Simulation summary

According to HSE06, the C–C complex (C(B)–C(B)) in boron nitride (space group F-43m) (remark: some electrons of C_B–C_B(-4) may be the host's own; C_B–C_B(-4) may not be converged) has an Eb (n-type limit, EF = Ec, positive = bound) of 1.20 eV.
At the r²SCAN+D4+SOC level, a neutral missing In atom (site 2 of 6) in In6TeS2Se3 (space group Cm) (36-atom cell, μi = μi(pure element)) (remark: doubtful: it includes the strain energy of another functional's geometry) shows an E_f of 2.70 eV.